{"compound": "In8P3As5", "space_group": "R3m", "method": "RPBE", "cell volume (hexagonal axes, 48 atoms) [Å³]": 1427}
{"compound": "A15 GaV3", "space_group": "Pm-3n", "method": "SevenNet-l3i5 (machine-learned potential)", "volume of the conventional unit cell (8 atoms) [Å³]": 109.7}
{"compound": "FeCrGe", "space_group": "F-43m", "method": "r2SCAN", "cell volume V [Å³]": 178.9, "number of formula units Z": 4, "volume per atom [Å³]": 14.91}
{"compound": "AlIr3Y2", "space_group": "R-3m", "method": "r2SCAN", "unit cell volume (hexagonal axes, Z = 3) [Å³]": 320.8}
{"compound": "rock-salt TiN", "space_group": "Fm-3m", "method": "r2SCAN", "unit-cell volume [Å³]": 75.84, "number of atoms in the cell": 8}
{"compound": "Ti5GeSi2", "space_group": "Cmcm", "method": "r2SCAN", "unit cell volume [Å³]": 497.9, "number of atoms in the cell": 32}
{"compound": "AmCs3O2Cl4", "space_group": "C2/c", "method": "r²SCAN+rVV10", "cell volume (Z = 4) [Å³]": 1242}
{"compound": "NaSbO2", "space_group": "R-3m", "method": "SevenNet-l3i5 (machine-learned potential)", "volume of the unit cell (hexagonal axes, Z = 3) [Å³]": 173.6, "volume per atom [Å³]": 14.46}
{"compound": "W5Ta3", "space_group": "P4/mmm", "method": "r²SCAN+SOC", "unit cell volume [Å³]": 132.5, "number of atoms in the cell": 8}
{"compound": "InCu", "space_group": "R-3m", "method": "r2SCAN", "conventional cell volume (hexagonal axes, 6 atoms) [Å³]": 106.9}
{"compound": "SrS4O13", "space_group": "C2/c", "method": "r²SCAN+rVV10", "cell volume V (Z = 4) [Å³]": 1098}
{"compound": "Fe4Co3Pd", "space_group": "Im-3m", "method": "PBEsol", "unit-cell volume (16 atoms) [Å³]": 187.3}